DFT (PBEsol) gives hexagonal close-packed La (remark: doubtful) a mean linear thermal expansion coefficient at 300 K of -7.363 10⁻⁶/K and a mean Grüneisen parameter at 300 K of -0.471. Experiment gives La (double hcp, P63/mmc) a linear thermal expansion coefficient of 5.2 10⁻⁶/K (polycrystal, 293 K). DFT (LDA) gives rhombohedral CaCN2 (No. 166) (remark: doubtful: the k-mesh, or the interpolation on it, may be too coarse) a mean linear thermal expansion coefficient at 300 K of 7.413 10⁻⁶/K, a thermal expansion coefficient across the c axis at 300 K of 11.34 10⁻⁶/K, a thermal expansion coefficient along the c axis at 300 K of -0.434 10⁻⁶/K and a mean Grüneisen parameter at 300 K of 0.843.